{"formula": "Zr3STe5", "sg": "P3m1", "xc": "rVV10", "cell volume per atom [Å³ per atom]": 30.0}
{"formula": "KLuO2", "sg": "R-3m", "case": "at 600 kelvin", "xc": "r²SCAN", "lattice thermal conductivity κL of an individual 100 nm crystallite along the a axis [W/(m K)]": 4.8, "κL ∥ b (within one 100 nm grain) [W/(m K)]": 4.8, "intragranular κ_lat along the c axis (grain size 100 nm) [W/(m K)]": 1.6}
{"formula": "Fm-3m ErAs(100) on I4/mmm Gd2BiO2(001)", "xc": "r²SCAN+rVV10", "work of separation per unit area [J m⁻²]": 1.50, "shortest nearest-neighbor distance across the interface [Å]": 2.90, "interfacial contact potential [eV]": 0.0932}
{"formula": "Au2InBi2", "sg": "P6_3/mmc", "xc": "r²SCAN+rVV10", "computed band gap [eV]": 0.00}
{"formula": "tetragonal Nb5Ge3 (101) on monoclinic LaNbO4 (010)", "xc": "r²SCAN+rVV10", "remark": "this method failed a lab check: work of separation", "work of separation per unit area [J m⁻²]": 1.35}
{"formula": "Zr2GeN", "sg": "P6_3/mmc", "xc": "r²SCAN", "11 component of the elastic stiffness tensor in Voigt notation [GPa]": 239, "12 component of the elastic stiffness tensor in Voigt notation [GPa]": 111, "13 component of the elastic stiffness tensor in Voigt notation [GPa]": 134, "33 component of the elastic stiffness tensor in Voigt notation [GPa]": 272, "44 component of the elastic stiffness tensor in Voigt notation [GPa]": 118}
{"formula": "cubic BaZrO3 (100) with a SnSe (010) (Cmcm) overlayer, coincidence cell 2", "xc": "r²SCAN+rVV10 with HSE06 band edges", "valence band offset (SnSe relative to BaZrO3) [eV]": 2.65, "conduction band offset (SnSe relative to BaZrO3) [eV]": -1.54}
{"formula": "Rb2In2(Te4O10)(TeO3)2", "sg": "P-1", "case": "O-site vacancy, Wyckoff 2i, at 0.27 0.89 0.15 in direct coordinates", "xc": "HSE", "remark": "further charges may be stable", "(+2/+1) charge transition level above the VBM [eV]": 2.04, "(+2/+1) charge transition level below the CBM [eV]": 2.27, "(+1/0) charge transition level above the VBM [eV]": 2.30, "(+1/0) charge transition level below the CBM [eV]": 2.01}
{"formula": "tetradymite-type Bi2Te2Se", "sg": "R-3m", "xc": "r²SCAN+rVV10", "11 component of the elastic stiffness tensor in Voigt notation [GPa]": 75.6, "12 component of the elastic stiffness tensor in Voigt notation [GPa]": 19.5, "13 component of the elastic stiffness tensor in Voigt notation [GPa]": 17.6, "33 component of the elastic stiffness tensor in Voigt notation [GPa]": 31.9, "44 component of the elastic stiffness tensor in Voigt notation [GPa]": 16.5, "14 component of the elastic stiffness tensor in Voigt notation [GPa]": -8.7}
{"formula": "LaRh2SbAs", "sg": "P4/nmm", "xc": "r²SCAN", "antimony 5s occupation number per atom": 1.5, "occupied Sb 5s band centre relative to EF [eV]": -10.21, "antimony 5p occupation number per atom": 3.3, "occupied Sb 5p band centre relative to EF [eV]": -3.79, "arsenic 4s occupation number per atom": 1.5, "occupied As 4s band centre relative to EF [eV]": -11.81}
{"formula": "C6H6AgLiN4", "sg": "P21/c", "xc": "r²SCAN+rVV10", "E above hull [meV per atom]": 265, "atomisation energy per atom [eV per atom]": 4.69, "ρ_calc [g/cm3]": 1.87}
{"formula": "CuCd2InS4", "sg": "I-42m", "case": "(110) surface, ending in CuInS2 over S, from the bulk band edges", "xc": "r²SCAN", "surface EA [eV]": 4.78}